{"formula": "MnAs₂S₄", "sg": "C2/m", "case": "absolute temperature 300 K", "xc": "r²SCAN+rVV10", "median v_g (heat carriers, highest-κ direction) [km/s]": 2.0, "median heat-carrier lifetime in the most thermally conductive direction [ps]": 3.6}
{"formula": "beta-HfNCl", "case": "absolute temperature 600 K", "xc": "r²SCAN+rVV10", "median group velocity of heat-carrying phonons along the direction of lowest thermal conductivity [km/s]": 1.5, "median heat-carrier lifetime in the least thermally conductive direction [ps]": 75}
{"formula": "CrCuSrS₃", "sg": "P2₁/m", "case": "absolute temperature 300 K", "xc": "r2SCAN meta-GGA", "median group velocity of heat-carrying phonons along the direction of lowest thermal conductivity [km/s]": 2.1, "median heat-carrier lifetime in the least thermally conductive direction [ps]": 17}
{"formula": "chantalite (CaAl₂SiO₈H₄)", "case": "absolute temperature 300 K", "xc": "r2SCAN meta-GGA", "median group velocity of heat-carrying phonons [km/s]": 3.8}
{"formula": "MoV₃S₈", "sg": "Cm", "case": "absolute temperature 600 K", "xc": "r²SCAN+rVV10", "median v_g (heat carriers, highest-κ direction) [km/s]": 3.3, "median heat-carrier lifetime in the most thermally conductive direction [ps]": 7.3}
{"formula": "VBa₂N₃", "sg": "Cmce", "case": "absolute temperature 300 K", "xc": "r2SCAN meta-GGA", "median group velocity of heat-carrying phonons along the direction of lowest thermal conductivity [km/s]": 1.8, "median heat-carrier lifetime in the least thermally conductive direction [ps]": 12}
{"formula": "BaIn2Se4", "sg": "I422", "case": "at 300 K", "xc": "r²SCAN+rVV10", "median v_g (heat carriers, highest-κ direction) [km/s]": 1.5, "median heat-carrier lifetime in the most thermally conductive direction [ps]": 12}
{"formula": "NZP-type TlZr₂P₃O₁₂", "case": "absolute temperature 300 K", "xc": "r2SCAN meta-GGA", "median group velocity of heat-carrying phonons [km/s]": 2.3}
{"formula": "CoTeO₄", "sg": "P2/m", "case": "absolute temperature 300 K", "xc": "r²SCAN+U+rVV10", "median v_g (heat carriers, highest-κ direction) [km/s]": 4.2, "median heat-carrier lifetime in the most thermally conductive direction [ps]": 8.6}
{"formula": "NaHg2O2I", "sg": "P6222", "case": "at 300 K", "xc": "r2SCAN meta-GGA", "median group velocity of heat-carrying phonons along the direction of lowest thermal conductivity [km/s]": 1.1, "median heat-carrier lifetime in the least thermally conductive direction [ps]": 16}
{"formula": "SnPtSe₄", "sg": "P2/m", "case": "absolute temperature 600 K", "xc": "r²SCAN+rVV10", "median v_g (heat carriers, highest-κ direction) [km/s]": 2.1, "median heat-carrier lifetime in the most thermally conductive direction [ps]": 10}
{"formula": "SmKP₂S₆", "sg": "P2₁", "case": "absolute temperature 600 K", "xc": "r2SCAN meta-GGA", "median group velocity of heat-carrying phonons along the direction of lowest thermal conductivity [km/s]": 1.2, "median heat-carrier lifetime in the least thermally conductive direction [ps]": 8.3}
{"formula": "hollandite Ru₆BaO₁₂", "sg": "P4/n", "case": "absolute temperature 300 K", "xc": "r2SCAN meta-GGA", "median v_g (heat carriers, highest-κ direction) [km/s]": 1.9, "median heat-carrier lifetime in the most thermally conductive direction [ps]": 6.7}
{"formula": "PtSrSbO₆", "sg": "P312", "case": "absolute temperature 600 K", "xc": "r2SCAN meta-GGA", "median group velocity of heat-carrying phonons along the direction of lowest thermal conductivity [km/s]": 1.5, "median heat-carrier lifetime in the least thermally conductive direction [ps]": 7.2}
{"formula": "Ca₃BCNCl₂", "sg": "Pnma", "case": "absolute temperature 300 K", "xc": "r2SCAN meta-GGA", "median v_g (heat carriers, highest-κ direction) [km/s]": 2.1, "median heat-carrier lifetime in the most thermally conductive direction [ps]": 3.8}
{"formula": "NiSiO₃", "sg": "C2/c", "case": "absolute temperature 600 K", "xc": "r²SCAN+U", "median v_g (heat carriers, highest-κ direction) [km/s]": 2.8, "median heat-carrier lifetime in the most thermally conductive direction [ps]": 1.1}
{"formula": "Zr₂Se", "sg": "Pnnm", "case": "absolute temperature 600 K", "xc": "r2SCAN meta-GGA", "median group velocity of heat-carrying phonons along the direction of lowest thermal conductivity [km/s]": 1.5, "median heat-carrier lifetime in the least thermally conductive direction [ps]": 5.6}
{"formula": "Fe₂H₃P₃O₉", "sg": "P6₃/m", "case": "absolute temperature 300 K", "xc": "r²SCAN+U", "median group velocity of heat-carrying phonons along the direction of lowest thermal conductivity [km/s]": 1.6}
{"formula": "MnSe₂O₈", "sg": "C2/m", "case": "absolute temperature 300 K", "xc": "r²SCAN+rVV10", "median group velocity of heat-carrying phonons [km/s]": 2.6}
{"formula": "MnMgKCl₆", "sg": "C2/c", "case": "absolute temperature 300 K", "xc": "r²SCAN+U+rVV10", "median v_g (heat carriers, highest-κ direction) [km/s]": 1.5, "median heat-carrier lifetime in the most thermally conductive direction [ps]": 2.6}
{"formula": "CdI2-type TiCl2", "sg": "P-3m1", "case": "at 300 K", "xc": "r²SCAN+U+rVV10", "median group velocity of heat-carrying phonons along the direction of lowest thermal conductivity [km/s]": 1.2, "median heat-carrier lifetime in the least thermally conductive direction [ps]": 17}
{"formula": "BaCrSe2F", "sg": "P21/m", "case": "at 300 K", "xc": "r2SCAN meta-GGA", "median group velocity of heat-carrying phonons along the direction of lowest thermal conductivity [km/s]": 1.4, "median heat-carrier lifetime in the least thermally conductive direction [ps]": 19}
{"formula": "Ni₅O₈", "sg": "R3̄m", "case": "absolute temperature 600 K", "xc": "r²SCAN+U", "median v_g (heat carriers, highest-κ direction) [km/s]": 3.4, "median heat-carrier lifetime in the most thermally conductive direction [ps]": 6.1}
{"formula": "ScSiSe₃", "sg": "R3̄", "case": "absolute temperature 300 K", "xc": "r²SCAN+rVV10", "median group velocity of heat-carrying phonons along the direction of lowest thermal conductivity [km/s]": 1.5, "median heat-carrier lifetime in the least thermally conductive direction [ps]": 54}